* CaSb2F8 (C2/m): r²SCAN+rVV10 unit-cell volume 341.2 Å³, number of atoms in the cell 22
* Ca2La2CuSb4S12 (P1): r2SCAN meta-GGA unit cell volume (21 atoms) 498.3 Å³, volume per atom 23.73 Å³
* rock-salt HgTe (Fm-3m): PBE+D3 cell volume 222.6 Å³, number of formula units Z 4
* sodium iron aluminum oxide Na2FeAlO4 (I-4): r²SCAN+U cell volume V 205.1 Å³, number of atoms in the cell 16
* intermetallic TaAu3 (P4/mmm): DFT (PBEsol) unit-cell volume (Z = 1) 67.95 Å³
* RuRh2CoAl4 (P4mm): PET-OMat-S (machine-learned potential) unit cell volume (Z = 1) 104.6 Å³
* intermetallic Ba3Au2 (R-3c): r2SCAN meta-GGA cell volume V (hexagonal axes) 1327 Å³, number of formula units Z 6
* perovskite potassium trifluoromagnesate: HSE06 hybrid DFT cell volume (Z = 1) 64.12 Å³
* magnesium beryllium selenide MgBeSe2 (I-42d): r²SCAN+rVV10 volume of the conventional unit cell 338.2 Å³, number of atoms in the cell 16
* ScSeBr (Cmcm): HSE06+D3 cell volume (Z = 4) 323.5 Å³, volume per atom 26.96 Å³
* intermetallic CoPt4Pd (P4/mmm): PET-OMat-S (machine-learned potential) unit-cell volume 88.87 Å³, number of atoms in the cell 6
* tantalum vanadium phosphide TaVP2 (Imm2): DFT (PBEsol) unit cell volume 114.4 Å³, number of atoms in the cell 8
* intermetallic Pt2CuAl4 (P4/mmm): PET-MAD-S 1.6 (machine-learned potential) volume of the unit cell 106.6 Å³, number of atoms in the cell 7, volume per atom 15.22 Å³
* C8H10Cl2N6Zn (C2/c): r²SCAN+rVV10 volume of the conventional unit cell (108 atoms) 1163 Å³
* GaAlSb2 (P-4m2): DFT (PBEsol) unit cell volume (4 atoms) 115.9 Å³
* ordered Si0.5Ge0.5S (Cm): vdW-DF3-opt2 unit cell volume (8 atoms) 182.7 Å³
* Ru2RhCo4Ni (P4/mmm): rVV10 (remark: doubtful) volume of the conventional unit cell (8 atoms) 97.63 Å³
* Sr2Ru2NiIrAs4 (C222): HISS volume of the conventional unit cell (Z = 2) 385.4 Å³
* cesium selenide Cs2Se3 (Cmc21): optB86b-vdW unit cell volume (20 atoms) 729.0 Å³, volume per atom 36.45 Å³
* InGaPSb (Pmm2): MACE-MPA-0 (machine-learned potential) unit cell volume 112.0 Å³, number of formula units Z 1
* AgZn2InTe4 (I-4): r²SCAN+rVV10 cell volume (16 atoms) 489.6 Å³
* PtTeCl2 (P21/m): r²SCAN+rVV10 cell volume V 202.1 Å³, number of formula units Z 2
* MnCrOCl5 (P1): r²SCAN+rVV10 unit cell volume (8 atoms) 164.1 Å³, volume per atom 20.51 Å³
* zirconium nitride Zr5N4 (I4/m): r2SCAN meta-GGA volume of the conventional unit cell (Z = 2) 242.4 Å³
* Mg2RuIrO6 (R3): r2SCAN meta-GGA unit cell volume (hexagonal axes) 310.8 Å³, number of atoms in the cell 30
* ordered W0.25Mo0.75Se2 (P-6m2): r²SCAN+rVV10 unit cell volume (12 atoms) 247.8 Å³, volume per atom 20.65 Å³
* CaTaIr (P4/nmm): r2SCAN meta-GGA cell volume V (Z = 2) 140.7 Å³, volume per atom 23.45 Å³
* GaBAs2 (R3m): DFT-LDA unit-cell volume (hexagonal axes, 12 atoms) 214.6 Å³, volume per atom 17.88 Å³
* MgHg3S2TeSe (Pm): PET-OMat-S (machine-learned potential) volume of the unit cell 234.3 Å³, number of atoms in the cell 8, volume per atom 29.29 Å³
* MoNbS3Se (P-6m2): PBE+D3(BJ) unit cell volume (Z = 2) 222.7 Å³
* Mg4Pb3S6Se (R3m): DFT (PBEsol) conventional cell volume (hexagonal axes, 42 atoms) 1150 Å³
* intermetallic ThMn2Co3 (P6/mmm): OFR2 conventional cell volume (Z = 1) 85.44 Å³